{"compound": "Mg1 Sn1 Zn4", "space_group": "F-43m", "method": "r2SCAN", "conventional cell volume (Z = 4) [Å³]": 416.9, "volume per atom [Å³]": 17.37}
{"compound": "ordered Mg0.2Cd0.8Te", "space_group": "Imm2", "method": "BEEF-vdW", "conventional cell volume [Å³]": 735.5, "number of atoms in the cell": 20, "volume per atom [Å³]": 36.77}
{"compound": "Co1 Fe2 Mn1", "space_group": "P4/mmm", "method": "PET-OMat-S (machine-learned potential)", "conventional cell volume (Z = 1) [Å³]": 44.27}
{"compound": "Fe2CoPt3Ni2", "space_group": "R3m", "method": "PET-OMat-S (machine-learned potential)", "conventional cell volume (hexagonal axes) [Å³]": 317.1, "number of atoms in the cell": 24}
{"compound": "TiMo2CN2", "space_group": "I4mm", "method": "LDA", "conventional cell volume [Å³]": 117.4, "number of atoms in the cell": 12, "volume per atom [Å³]": 9.783}
{"compound": "Cs1 N2 P1", "space_group": "Cmce", "method": "rev-vdW-DF2", "conventional cell volume (Z = 8) [Å³]": 555.8}
{"compound": "BaRhBi3", "space_group": "I4mm", "method": "PBE", "conventional cell volume [Å³]": 309.2, "number of formula units Z": 2}
{"compound": "SrRu2Se6", "space_group": "P-31m", "method": "AM05", "conventional cell volume [Å³]": 199.9, "number of formula units Z": 1, "volume per atom [Å³]": 22.21}
{"compound": "Ca3 Ni4 Sn2", "space_group": "C2/m", "method": "r2SCAN", "conventional cell volume (18 atoms) [Å³]": 364.9}
{"compound": "Au1 Cu1 Ge1 Mg1 Te4", "space_group": "I-4", "method": "HSE06+D3", "conventional cell volume [Å³]": 452.0, "number of formula units Z": 2}
{"compound": "MgIr2Sn2", "space_group": "P-3m1", "method": "vdW-DF-cx", "conventional cell volume [Å³]": 93.79, "number of formula units Z": 1}
{"compound": "Cu3 S3 Tb1", "space_group": "R-3", "method": "r2SCAN", "conventional cell volume (hexagonal axes) [Å³]": 735.8, "number of atoms in the cell": 42}
{"compound": "As2 O8 Sr1 Zr1", "space_group": "C2/m", "method": "BLYP", "conventional cell volume [Å³]": 392.4, "number of formula units Z": 2}
{"compound": "B2 Ba1 S4", "space_group": "Cc", "method": "PBEsol+D3", "conventional cell volume [Å³]": 562.9, "number of formula units Z": 4}
{"compound": "Al4 Cu1 Ni2", "space_group": "R-3m", "method": "PBEsol", "conventional cell volume (hexagonal axes, 21 atoms) [Å³]": 278.7, "volume per atom [Å³]": 13.27}
{"compound": "Cu1 K4 O4", "space_group": "P-1", "method": "r2SCAN", "conventional cell volume [Å³]": 318.2, "number of formula units Z": 2}